CrFeNiZn (P4mm) | optB86b-vdW | cell volume: 49.58 Å³ | number of atoms in the cell: 4 | volume per atom: 12.39 Å³
As4NiPd3Zn4 (P-43m) | HSEsol | cell volume (Z = 1): 195.4 Å³ | volume per atom: 16.28 Å³
L12 PdCu3 (Pm-3m) | EAM (force field) | cell volume (Z = 1): 50.67 Å³ | volume per atom: 12.67 Å³
TiAl3-type Ga3Ta | r²SCAN | cell volume: 124.4 Å³ | number of formula units Z: 2 | volume per atom: 15.55 Å³